DFT results

Hf3Cr2In3 (Immm), without spin polarization by DFT-r2SCAN (remark: doubtful: it includes the strain energy of another functional's geometry) => energy relative to the ferromagnetic start 580.3 meV per Cr atom